Compound; Space group; Method; Wavelength (dip in reflectance) [nm]; Reflectance (dip in reflectance) [%]
MgHfCoNi; F-43m; r2SCAN; 410; 41
SrMgSb2; I4/mmm; r2SCAN+rVV10; 600; 20
WAs2 (tungsten diarsenide); Cmc21; r2SCAN; 500; 44
LaY3Ag4; P4/mmm; r2SCAN; 520; 37
Sr2RhAl3; P63/mmc; r2SCAN; 610; 49
Hf2Ni3CuIn2; P3m1; r2SCAN; 690; 38
CaAc2Si2; P4/mbm; r2SCAN; 480; 44
SrNiSn3; Cmmm; r2SCAN; 400; 47
Pd3GeSe; Pmc21; r2SCAN; 520; 49
TiNbAu4; P4/mmm; r2SCAN; 620; 49
Sc3TiIr4; P4/mmm; r2SCAN; 490; 43
CaIr3B2; P6/mmm; r2SCAN; 700; 37
Y3NiPt2In3; P-62m; r2SCAN; 660; 47
Mg3Rh2PdIn3; P-62m; r2SCAN; 470; 42
ScHfNiIr; F-43m; r2SCAN; 430; 33
Ba2AuAl4Si3; P-4m2; r2SCAN; 490; 52